LaNi4Cu (#187) / DFT (r2SCAN) / E_above_hull: 2 meV/atom / atomisation energy per atom: 4.63 eV per atom / total density of states (TDOS) at EF: 0.74 per eV per atom / bare Sommerfeld coefficient: 10.50 mJ/(mol K²) / density ρ: 8.51 g/cm³; vs experimental value: LaNi4Cu (Haucke compound, P6/mmm): Sommerfeld coefficient = 31.8 mJ/(mol K²) (polycrystal, low-temperature calorimetry)
U3Co2Ge7 (#65) / DFT (r2SCAN) / E_above_hull: 0.0 meV/atom / atomisation energy per atom: 4.81 eV per atom / total density of states (TDOS) at EF: 0.40 per eV per atom / bare Sommerfeld coefficient: 11.4 mJ/(mol K²) / density ρ: 10.21 g/cm³ / spin-orbit-corrected formation energy per atom: -0.398 eV per atom
Pd3Cu2Zn (P4/mmm) / DFT (r2SCAN) / E_above_hull: 15 meV/atom / atomisation energy per atom: 3.91 eV per atom / total density of states (TDOS) at EF: 0.21 per eV per atom / bare Sommerfeld coefficient: 2.94 mJ/(mol K²) / density ρ: 10.56 g/cm³
HfCr6Ge6 (#38) / DFT (r2SCAN) / E_above_hull: 14 meV/atom / atomisation energy per atom: 4.01 eV per atom / total density of states (TDOS) at EF: 0.49 per eV per atom / bare Sommerfeld coefficient: 14.9 mJ/(mol K²) / density ρ: 7.92 g/cm³ / spin-orbit-corrected formation energy per atom: -0.115 eV per atom